Simulation summary

bixbyite In2O3 (Ia-3, no. 206), germanium dopant on an indium site neighboring an interstitial hydrogen atom (Ge(In)–H(i)); HSE06 (remark: shallow levels aren't counted); only stable charge state 2 e
Zn2WO4 (C2/c, no. 15), zinc-site vacancy (VZn); r2SCAN with HSE06 band edges; ε(0/1−) − E_v 0.95 eV; E_c − ε(0/1−) 0.92 eV; ε(1−/2−) − E_v 1.05 eV; E_c − ε(1−/2−) 0.82 eV
Na4CdTl3 (P-4m2, no. 115); r²SCAN; reflectivity (450 nm) 66 %; reflectivity (550 nm) 68 %; reflectivity (633 nm) 67 %; reflectivity (650 nm) 67 %
SrAg(SO4)2 (P-1, no. 2); r²SCAN; effective mass of electrons at an angle of 8° to the crystallographic a axis 7.8 m0; effective mass of electrons at an angle of 10° to the normal of the ab plane 43 m0
Ba2LaInS5 (Cmc2_1, no. 36), at T = 300 K; r2SCAN+rVV10; lattice thermal conductivity along the a axis within a single 100 nm grain 2.0 W/m·K; single-grain lattice thermal conductivity κ_l (b axis, 100 nm grain) 0.53 W/m·K; intragrain lattice thermal conductivity along c for a grain size of 100 nm 0.74 W/m·K
orthorhombic P (010)/TiO2 (110) [P4_2/mnm]; r2SCAN+rVV10; separation work 0.0603 J m-2; minimum distance across the interface d_min 1.56 angstrom; interface dipole potential -0.465 eV
C10H10Cl5FeN2 (Ama2); r2SCAN+rVV10; net magnetization 0.00 μB/atom
Ti4Zn5Ga2 (P2/m, no. 10); r²SCAN; Fermi-level DOS projected onto Ti 3d orbitals (per eV per Ti atom) 0.97; Fermi-level DOS projected onto Zn 3d orbitals (per eV per Zn atom) 0.013; Fermi-level DOS projected onto Ga 4s orbitals (per eV per Ga atom) 0.020; Fermi-level DOS projected onto Ga 4p orbitals (per eV per Ga atom) 0.18
PbCO2Cl (C2/m, no. 12), +2% (010) biaxial strain; r²SCAN; calculated band-gap energy 3.29 eV
cubic pyrochlore Y2Ge2O7, at T = 600 K; r²SCAN; percentage ratio of third-order to harmonic forces under classical thermal sampling 17; percent of heat-carrying phonon scattering due to four-phonon processes 12; percentage of κ_lat carried by phonon coherences 21
chalcopyrite BeSiN2, oxygen dopant on a nitrogen site (ON), in the growth regime where the defect forms most readily; r2SCAN with HSE06 band edges; formation energy (charge +1, Fermi level at VBM) -2.32 eV; formation energy (charge 0, Fermi level at VBM) 2.48 eV
N-Nb2O5 (C2/m, no. 12), under biaxial strain of -3.6% in the (001) plane, other dimensions fixed; HSE06; CBM effective mass 0.79 m0 [lab value: Nb2O5 (α): electron mass = 4 m_e (oxygen-deficient, n-type, Seebeck effect)]
Bi9I2 (P2_1/m, no. 11); r2SCAN+rVV10; ħω_p 2.15 eV; Fermi-surface rms average of v_F 4.96 ×10⁵ m/s; ρ·λ 56.2 ×10⁻¹⁶ Ω m²; min. plasma freq. 1.41 eV; largest intraband plasma frequency 2.50 eV; electrical resistivity times electron mean free path (ρ·λ) for transport along the best axis 42.1 ×10⁻¹⁶ Ω m²
Ga2AlAs3 (Cm, no. 8); MACE-MPA-0 (machine-learned potential); lowest optical-branch frequency at the BZ center (negative for an imaginary mode) 56.37 cm-1
LiInSi2O6 clinopyroxene, at T = 600 K; r²SCAN; lattice thermal conductivity along the a axis within a single 100 nm grain 2.6 W/m·K; single-grain lattice thermal conductivity κ_l (b axis, 100 nm grain) 2.5 W/m·K; intragrain lattice thermal conductivity along c for a grain size of 100 nm 5.0 W/m·K
Sr2Ir2Ga2B (C2/m, no. 12); r²SCAN; imaginary part of the interband dielectric function at 3 eV 9.8; imaginary part of the interband dielectric function at 5 eV 5.9
Li2(OH)I (Pnma), O vacancy, in the growth that favours it most; r2SCAN with HSE06 band edges (remark: further charges may be stable); formation energy (E_F = E_g/2) 1.82 eV
Pt4Pd5Ge4 (I4/m, no. 87), (101)-oriented surface, d_slab = 7.4 Å; r²SCAN; average distance from each atom to its closest neighbor 2.439 angstrom; film thickness (nucleus to nucleus) 5.912 angstrom; shortest interatomic contact 2.379 angstrom
Sb2Te2S (R-3m), interstitial Sb, in the growth that favours it most; r2SCAN+rVV10 with HSE06 band edges (remark: further charges may be stable); formation energy (E_F = E_g/2) 1.46 eV
ZrPN3 (C2/c, no. 15), electron carriers; r2SCAN with spin–orbit coupling; thermopower at 300 K for a doping level of 1e+18 cm⁻³ -578 uV/K; thermopower at 300 K for a doping level of 1e+19 cm⁻³ -382 uV/K; thermopower at 300 K for a doping level of 1e+20 cm⁻³ -201 uV/K; thermopower at 300 K for a doping level of 1e+21 cm⁻³ -52 uV/K
SeOF2 (P2_1/m, no. 11), at 3 gigapascals; PBEsol+D3; lowest optical-branch frequency at the BZ center (negative for an imaginary mode) 89.69 cm-1
Sc2Co5InB2 (P4/mbm, no. 127); r²SCAN; net magnetization 0.02 μB/atom
Cu2ZnSiS4 (Pc, no. 7), electron carriers; HSE06 with spin–orbit coupling; peak thermoelectric power factor per relaxation time at 300 K for a thermopower magnitude of 100 μV/K or more 2.4 ×10¹⁰ W/(m K² s)
ScIn2F6 (P-1); r²SCAN; C44 38.7 GPa; C55 31.6 GPa; C66 37.8 GPa; C14 15.0 GPa; C15 5.8 GPa; C16 1.5 GPa